Simulation summary

With r2SCAN, we obtain for Ir3 Si7 (Im-3m, no. 229) a shear modulus of 126 GPa, a Young's modulus of 315 GPa, a Poisson ratio of 0.25, a density of 8.70 g/cm³, a hydrostatic bulk modulus of 206 GPa and a universal anisotropy index of 0.02.
Calculations on paired Au-on-In and In-on-Au antisites in Au2 In2 Sr1 (Pnma, no. 62) (charge: 0) with r2SCAN yield an energy to exchange two nearby atoms of 0.72 eV.
With r2SCAN, we obtain for Zr6InSn (P-6m2) a reflectance (450 nm) of 52 %, a reflectance (550 nm) of 55 %, a reflectance (633 nm) of 54 % and a reflectance (650 nm) of 54 %.
Calculations on Li2TlGaSe4 (Ama2) with PET-OMAD-S (machine-learned potential) yield a bulk modulus of 32 GPa.
With r2SCAN, we obtain for the (21-34) surface of Ba3SrMg2Te2O12 (R3m) a surface energy of 1.32 J/m2.
Calculations on Ag1 Cu1 Hf2 (P4mm, no. 99) with HSE06 yield a formation energy of -0.11 eV/atom.
Calculations on Hf4AlC2S (P-6m2) with r2SCAN (remark: metallic, and in good metals electrons carry most of the heat) yield an electronic thermal conductivity by Wiedemann Franz at 300 K of 37 W/(m K), a bulk over shear modulus of 1.28, a longitudinal sound speed of 5.56 km/s, a transverse sound speed of 3.44 km/s, a mean sound speed of 3.79 km/s, a Debye temperature of 451 K and a minimum lattice thermal conductivity of 1.1 W/(m K).
Calculations on the 121Sb Mössbauer effect in O6 Rb1 Sb1 Te1 (P312, no. 149) with r2SCAN yield an isomer shift against InSb (Sb) of 7.79 mm/s, a quadrupole coupling (Sb) of -2.07 mm/s, a field gradient Vzz (Sb) of 4.73 ×10²¹ V/m² and a field gradient's asymmetry (Sb) of 0.00.
Calculations on S1 Zr2 (Pnnm, no. 58) (T = 600 K) with r2SCAN yield a frequency below which heat is carried (50%) of 69 cm-1 and a frequency below which heat is carried (90%) of 131 cm-1.
With PBEsol, we obtain for Cl1 F3 Li2 Pd1 (Amm2, no. 38) a formation energy of -1.87 eV/atom.
Calculations on amorphous Al-P-O (cation ratio Al:P = 78:22) with r²SCAN+rVV10 (remark: a learned potential made the glass) yield a mean Born charge (Al) of 2.77 e, a mean Born charge (O) of -1.70 e and a mean Born charge (P) of 3.53 e.
Calculations on Cu3 O12 Pd4 (Im-3, no. 204) with r2SCAN yield a wavelength (dip in reflectance) of 580 nm and a reflectance (dip in reflectance) of 35 %.
With r2SCAN, we obtain for As1 In1 O4 (C222_1, no. 20) a volume of 14.8 Å³/atom.
With LDA, we obtain for Zr2TiMo3N6 (P312) a formation energy of -1.55 eV/atom.
With r²SCAN+U, we obtain for A-site-ordered perovskite Cu3Mn4ThO12 an elastic constant (C11) of 310 GPa, an elastic constant (C12) of 164 GPa and an elastic constant (C44) of 103 GPa.
With PBEsol, we obtain for LaIrH6 (R-3m) (+2.4% biaxial strain in the (11-20) plane) (remark: without LO-TO splitting) a highest zone-center phonon frequency of 2072 cm-1.
With r²SCAN and r²SCAN+rVV10, we obtain for Ca3 Sb2 (Pnma, no. 62) a static dielectric constant of 16.5.
Calculations on TiBi (P213) with PBEsol yield a Poisson's ratio (Hill average) of 0.298, a longitudinal speed of sound in a polycrystal of 3.962 km/s, a transverse speed of sound in a polycrystal of 2.127 km/s and an elastic Debye temperature of 256.5 K.
Calculations on the (101) surface of LiTiGa6 (P4/mmm) with r2SCAN yield a surface energy of 0.89 J/m2.
Calculations on CaNiGe2 (Cmcm) with r2SCAN yield a superconducting gap of 0.068 meV, a London penetration depth of 48 nm, a coherence length of 1400 nm, a Sommerfeld coefficient with phonon enhancement of 5.7 mJ/(K² mol of formula units), a states of both spins at Fermi level of 0.42 per eV per atom and a plasma energy of 4.9 eV.
Calculations on Y3Si5 on top of InP(110) with r2SCAN yield an interface energy of -0.0790 J/m².
Calculations on Hf2CN (R-3m) with r2SCAN yield a mean Bader charge (Hf) of 2.08 e, a mean Bader charge (C) of -2.22 e and a mean Bader charge (N) of -1.94 e.
Calculations on Ag1 Cl6 Cr1 Rb2 (Fm-3m, no. 225) with HSE06 yield a sizes of the largest moments within atomic spheres (Cr) of 2.79 μB.
Calculations on Hf2 In3 Ti4 (C2/m, no. 12) with r2SCAN yield a states at the Fermi level of 0.49 per eV per atom.